First-principles data

| compound | symmetry | functional | result |
|---|---|---|---|
| Rh2PrP2 | P4/nmm | DFT-r2SCAN | volume of the conventional unit cell (Z = 2) 166.7 Å³ |
| Zn2AgY3 | P4/mmm | r2SCAN+D3(BJ) | volume of the unit cell 135.2 Å³; number of atoms in the cell 6 |
| CuPt2Y2 | Immm | r2SCAN+rVV10 | unit cell volume (10 atoms) 198.4 Å³; volume per atom 19.84 Å³ |
| Cu2BaAs2 | I4/mmm | PET-MAD-S 1.6 (machine-learned potential) | unit cell volume (Z = 2) 207.3 Å³ |
| IrRu | P4/mmm | DFT-PBEsol | unit cell volume 27.33 Å³; number of atoms in the cell 2; volume per atom 13.66 Å³ |
| Bi3Sm | P6_3/mmc | r2SCAN+rVV10 | volume of the unit cell 241.6 Å³; number of formula units Z 2 |
| potassium hexaboride | Pm-3m | PET-MAD-S 1.6 (machine-learned potential) | conventional cell volume 74.76 Å³; number of atoms in the cell 7; volume per atom 10.68 Å³ |
| Ca6SnGeO2 | Fm-3m | DFT-PBEsol | cell volume 846.6 Å³; number of formula units Z 4 |